Calculated properties

CuSbAs2 (I-42d)
functional: r2SCAN+rVV10
lowest antisite pair formation energy: 0.26 eV

PtFe3 (Pm-3n), elements: metals
functional: r²SCAN
lowest antisite pair formation energy: 0.71 eV